Computed values

W$_2$MoGe$_2$Si$_4$ (I4mm) was studied in SevenNet-l3i5 (machine-learned potential), where its cell volume (18 atoms) equals 256.7 Å³.
In$_5$PAs$_4$ (R3m) was studied in DFT-r2SCAN, where its unit cell volume (hexagonal axes) equals 838.1 Å³ and its number of formula units Z equals 3.
Within PET-OMAD-S (machine-learned potential), Ta2Ti3Si4 (P21/c) is found to have a volume of the unit cell of 265.1 Å³ and a number of formula units Z of 2.
Within r²SCAN+D4, InSb$_2$Se$_4$Br (C2/m) is found to have a cell volume (32 atoms) of 894.7 Å³.
Within DFT-r2SCAN, CsPH$_2$ (Imm2) is found to have a volume of the conventional unit cell (Z = 2) of 214.7 Å³ and a volume per atom of 26.84 Å³.
Within r²SCAN+D3(BJ), MoAu2 (Immm) is found to have a conventional cell volume (6 atoms) of 97.94 Å³ and a volume per atom of 16.32 Å³.
Within HSE06+D3, PrTeI (Pmmn) is found to have a cell volume of 236.0 Å³ and a number of atoms in the cell of 6.
Hg$_3$Tl$_6$SeS$_2$ (C2/m) was studied in r²SCAN+rVV10, where its unit-cell volume equals 711.1 Å³, its number of atoms in the cell equals 24 and its volume per atom equals 29.63 Å³.
Within DFT-r2SCAN, Rh$_3$PtH (Pm-3m) is found to have a unit-cell volume (5 atoms) of 58.90 Å³ and a volume per atom of 11.78 Å³.
Within DFT-r2SCAN, CdPbF$_6$ (R-3) is found to have a cell volume (hexagonal axes) of 291.0 Å³, a number of formula units Z of 3 and a volume per atom of 12.13 Å³.
Within PET-OMAD-S (machine-learned potential), GeSn5 (P3m1) is found to have a unit cell volume of 196.2 Å³ and a number of atoms in the cell of 6.
Within DFT-PBEsol, wurtzite CdTe (P63mc) is found to have a unit-cell volume of 136.9 Å³, a number of formula units Z of 2 and a volume per atom of 34.23 Å³.